Simulation summary

Mo2S3Se [P3m1] by rVV10 → unit cell volume 115.1 Å³, number of formula units Z 1
ZrAg5Sn2 [Pmm2] by r²SCAN → unit cell volume (Z = 1) 157.2 Å³
tetragonal BaPb2BN3 [P4/mmm] by PET-MAD-S 1.6 (machine-learned potential) → unit cell volume 132.2 Å³, number of atoms in the cell 7, volume per atom 18.89 Å³
ThCr2Si2-type Co2SrP2 by r²SCAN → unit cell volume 164.7 Å³, number of formula units Z 2